First-principles data

Crystal  Symmetry  System  Functional  Result
rhombohedral Y₈As₃PTe₃  R-3m  -  r2SCAN+rVV10  permittivity at 633 nm (ε1) 3.0; permittivity at 633 nm (ε2) 6.0
Al2Te5  C2/m  (20-1) surface, ending in Te over Te and Al  r2SCAN+rVV10  cleavage energy 18.1 meV/Å²; tensile surface stress averaged over directions 0.0 N/m